Calculated properties

[r²SCAN+rVV10 with HSE06 band edges] Li2In2SiSe6 [Cc], Sm on In's site, site 4a at 0.34 0.07 0.01: zero-phonon line (ZPL) for electron capture at q = +1 = 2.20 eV, E_rel (e⁻ capture at q = +1) = 0.78 eV, average phonon energy ⟨ħω⟩ for electron trapping at a defect of charge +1 = 24 meV, lower limit of the Huang-Rhys parameter for electron capture at q = +1 = 32.5, classical electron capture barrier for charge state +1 = 0.64 eV, vertical emission energy for radiative electron capture by the +1 state = 1.42 eV
[r²SCAN+rVV10 with HSE06 band edges] tetragonal In2TeSe4 [I4/m], V_Se (remark: further charges may be stable): no-phonon line energy for hole trapping by the defect in charge state -2 = 1.66 eV, Franck–Condon shift for hole capture at charge -2 = 0.54 eV, average vibrational quantum for hole capture by a center of charge -2 = 10 meV, Huang–Rhys factor S (lower bound, hole capture, q = -2) = 55.3, classical hole capture barrier (q = -2) = 0.58 eV, vertical emission energy for radiative hole capture by the -2 state = 1.12 eV